First-principles data

| crystal | space group | method | result |
|---|---|---|---|
| Chevrel-phase Mo₃S₄ | - | DFT (r2SCAN) | cell volume V (hexagonal axes, Z = 6) 810.6 Å³ |
| hexagonal HfTiNi₆ | P6₃/mmc | DFT (r2SCAN) | cell volume V 192.0 Å³; number of formula units Z 2 |